Formula & Space group & Functional & Result & measured \\
\hline
GdAl₂Ge₂ & P3̄m1 & DFT (PBE) & density 5.53 g/cm³; energy above competing phases -19 meV/atom; cohesive energy 4.04 eV/atom; states at Fermi level 0.44 per eV per atom & - \\
Li₃CuCl₄ & P4̄3m & r2SCAN meta-GGA & density 2.34 g/cm³; energy above competing phases 18 meV/atom; cohesive energy 3.41 eV/atom & - \\
(PO₂I₂)(P₂I₅) & P1 & optB86b-vdW & density 3.78 g/cm³ & - \\
CaYMn₂O₆ & P2₁/m & r²SCAN+U & density 5.14 g/cm³; energy above competing phases -3 meV/atom; states at Fermi level 0.13 per eV per atom & - \\
Rh₂Ir₂Be₃B & Cmmm & DFT (PBE) & density 12.29 g/cm³; energy above competing phases 34 meV/atom; cohesive energy 5.94 eV/atom; states at Fermi level 0.50 per eV per atom & - \\
TiVO₄ & P2/c & r²SCAN+U & density 4.49 g/cm³; energy above competing phases 25 meV/atom & - \\
ZnV₂MoO₉ & P4/n & r2SCAN meta-GGA & density 3.69 g/cm³; energy above competing phases 74 meV/atom; cohesive energy 5.41 eV/atom & - \\
Zr₂ONCl₂ & R3m & rev-vdW-DF2 & density 4.50 g/cm³; states at Fermi level 0.38 per eV per atom & - \\
ScIrS₃ & Pnma & r2SCAN meta-GGA & density 6.38 g/cm³; energy above competing phases 139 meV/atom; cohesive energy 5.22 eV/atom & - \\
LiLuS2 & R-3m & r2SCAN meta-GGA & density 5.26 g/cm³; energy above competing phases -73 meV/atom; cohesive energy 5.05 eV/atom & - \\
Sc₂OsIn & P4/mmm & r2SCAN meta-GGA & density 8.48 g/cm³; energy above competing phases -102 meV/atom; cohesive energy 5.24 eV/atom; states at Fermi level 0.27 per eV per atom & - \\
ScCoSi3 & Cmmm & r2SCAN meta-GGA & density 4.15 g/cm³; energy above competing phases 19 meV/atom; cohesive energy 5.12 eV/atom; states at Fermi level 0.42 per eV per atom & - \\
ZrOsH₆ & F4̄3m & r2SCAN meta-GGA & density 7.01 g/cm³; cohesive energy 3.82 eV/atom & - \\
TaSe₂ & Imm2 & DFT (PBE) & density 8.62 g/cm³; energy above competing phases 222 meV/atom; cohesive energy 5.06 eV/atom; states at Fermi level 0.45 per eV per atom & TaSe2 (2H, P63/mmc): density = 8.66 g/cm³ \\
La₄Rh₃ & I4̄3d & DFT (PBE) & density 7.84 g/cm³; energy above competing phases -16 meV/atom; cohesive energy 5.55 eV/atom; states at Fermi level 0.74 per eV per atom & - \\
CoVO₃ & Cmcm & r2SCAN meta-GGA & density 3.78 g/cm³; energy above competing phases 61 meV/atom; cohesive energy 5.59 eV/atom & - \\